First-principles data

PBEsol predicts that Mg6NPAs2 [Fm-3m, no. 225] has an average electron effective mass of 0.06 m_e.
r²SCAN shifted to the HSE06 gap gives K3PbCd2F9 [P-3m1, no. 164] a direct absorption edge (α = 1 μm⁻¹) of 5.36 eV, a calculated absorption edge offset above E_g of 0.66 eV, a direct absorption edge (α = 10 μm⁻¹) of 5.37 eV, an α_dir(589 nm) of 0.00 per μm and a theoretical maximum power conversion efficiency of a 0.5 μm thick solar cell from direct absorption of 0.0 %.
r²SCAN+rVV10 gives a Ba3V2O8(0001)/trigonal La2O3(0001) stack a work of separation of 0.665 J/m^2, a closest atomic contact across the interface of 2.51 angstrom and a dipole-induced potential shift at the interface of -1.74 eV.
r2SCAN gives alpha-Y2TiO5 an energy above the ground-state hull of 0.0 meV/atom, an E_coh of 7.13 eV per atom and a D_calc of 4.74 g/cc.
r²SCAN+rVV10 with HSE06 band edges predicts that the MgSe2(100)/BaSnO3(100) heterojunction has a VBO (MgSe2 relative to BaSnO3) of 1.72 eV and a CBO (MgSe2 relative to BaSnO3) of 1.80 eV.
r²SCAN+U gives Na2FeCl2F4 [C2/m, no. 12] an energy above the ground-state hull of 123 meV/atom and a D_calc of 2.84 g/cc.
r2SCAN gives SrRuGa4 [Pmma] an Im ε_inter at ħω = 0.5 eV of 31, an Im ε_inter at ħω = 0.75 eV of 25, an Im ε_inter at ħω = 1 eV of 18, an Im ε_inter at ħω = 1.25 eV of 18, an Im ε_inter at ħω = 1.5 eV of 17 and an Im ε_inter at ħω = 2 eV of 20.
r²SCAN+U predicts that K14Fe4O13 [P2_1/c, no. 14] has an energy above the ground-state hull of 0.0 meV/atom and a D_calc of 2.82 g/cc.
HSE06 gives the 2p3/2 core orbital of silicon in B2 RuSi a Fermi-level-referenced binding energy (BE) of 100.38 eV.
r²SCAN+U predicts that CrPaTiO6 [P-31c, no. 163] has a saturation magnetisation μ_0M_s of 0.34 T.
r2SCAN gives ScPd5Sn [P4/mmm, no. 123] a ρλ along the worst axis of 22.4 ×10⁻¹⁶ Ω m².
r2SCAN gives Sc3Sn2 [P4/mbm, no. 127] a partial DOS of Sc 3d states at E_F per eV and Sc atom of 1.20, a partial DOS of Sn 5s states at E_F per eV and Sn atom of 0.025 and a partial DOS of Sn 5p states at E_F per eV and Sn atom of 0.40.
HSE06 predicts that TaMoVCrC2 [P4mm, no. 99] has a lowest ω_opt(Γ) (< 0 if imaginary) of 152.0 1/cm.
r2SCAN predicts that PtAu2Sn2Ge2 [C2/m, no. 12] has a real permittivity ε′ at 633 nm of -14 and an optical dielectric constant (imaginary part, 633 nm) of 25.
r²SCAN + SOC predicts that Ca2SiO4 [P2_1/m, no. 11] has a hole-band spin splitting of 0.00 meV, a k-linear spin-splitting coefficient of the valence band of 0.00 eV Å, a CB spin splitting of 0.00 meV and a linear spin-splitting coefficient of the conduction band of 0.00 eV Å.
r²SCAN with HSE06 band edges predicts that Sr_{Ag} in AgBi4F13 [I-4, no. 82] (remark: further charges may be stable) has a FWHM at 300 K of the luminescence from hole capture by a centre of charge 0 of 0.79 eV.
HSE06 predicts that Cs2Rb2ZnP2 [R-3m] has a calculated E_gap of 1.46 eV.
PBEsol predicts that YNiGe [P6_3/mmc, no. 194] (constrained to the LaNiGe lattice) has a density of states within about 0.2 eV of the Fermi energy of 0.964 states/eV per atom and a maximum site-projected spin moment of 0.000 μB.
r²SCAN+U gives Lu2CuPo2O6(SO4)2 [P-1] a mean atomic volume of 14.1 Å^3/atom.
Boltzmann equation in PBEsol gives GdScO3 [P63cm] (temperature: 300, grain: 20) a PBEsol-BTE average phonon linewidth normalized by frequency at 300 K of 1.72 % and a relative contribution of phonon coherences to the lattice thermal conductivity at 300 K (BTE, PBEsol) of 5.84 %.
PET-OMAD-S (machine-learned potential) gives Cu2GaAlSe4 [I-4] (+1.8% shear strain between [110] and [001]) a lowest ω_opt(Γ) (< 0 if imaginary) of 58.68 1/cm.
r²SCAN with HSE06 band edges predicts that Va_{Bi} in Sr2BiV3O11 [P-1, no. 2] (growth conditions giving the lowest defect formation energy) has a formation energy at the VBM for charge state -1 of 5.96 eV and a formation energy at the VBM for charge state -3 of 8.62 eV.
r²SCAN + SOC gives Y2VCo16 [R3m, no. 160] a spin magnetization μ₀M of 1.18 T.
r²SCAN with HSE06 band edges gives Ga vacancy in InGaN2 [Pmc21] (in equilibrium with the phases into which the crystal would decompose) a formation energy ΔE_f with the Fermi level at the center of the bandgap of 4.75 eV.
r²SCAN+rVV10 with HSE06 band edges predicts that Ga_{Sb} in GaSb (growth conditions giving the lowest defect formation energy) (remark: further charges may be stable) has a formation energy ΔE_f with the Fermi level at the center of the bandgap of 0.55 eV.
r2SCAN predicts that SrCu3O4 [Cmmm, no. 65] (-0.5% [010] uniaxial strain) has a lowest ω_opt(Γ) (< 0 if imaginary) of 122.5 1/cm.
r2SCAN predicts that a self-localized electron in AgBO2 [Cc, no. 9] (remark: no self-trapped carrier was found) has a trapping energy of 0.00 eV.
r²SCAN+rVV10 gives Ca3RhBi3 [Pnma] a mean atomic volume of 30.9 Å^3/atom.
r2SCAN gives beta1-Cu3Al [Fm-3m] a frequency of the highest phonon mode of 315 1/cm, a mean vibrational frequency of 185 1/cm, a Debye characteristic temperature from the first moment of the phonon spectrum of 354 K, a maximum phonon gap of 74 1/cm, a zero-point energy of 34.3 meV/atom and a constant-volume specific heat capacity at 298 K of 0.424 J/g·K.
r2SCAN gives CuAmF6 [Fm-3m, no. 225] a nearest-neighbour Cu–F distance of 1.97 angstrom and a nearest-neighbour Am–F distance of 2.16 angstrom.
r2SCAN predicts that Ag4(SO4)Te [P2_13, no. 198] has a tellurium electric field gradient (V_zz) of -13.7 ×10²¹ V/m², an asymmetry parameter of the electric field gradient at Te of 0.00, a sulfur electric field gradient (V_zz) of -0.85 ×10²¹ V/m², an asymmetry parameter of the electric field gradient at S of 0.00, a size of the S NMR quadrupolar coupling C_Q of 1.43 MHz and a highest S NQR frequency of 0.714 MHz.
PBEsol+DMFT gives Ti2AlN MAX phase (+0.8% [0001] uniaxial strain) a maximum PM-phase persistent d-shell moment of 0.110 μB, a maximum instantaneous local moment of a d shell of 1.552 μB and a m*/m_band of 1.166.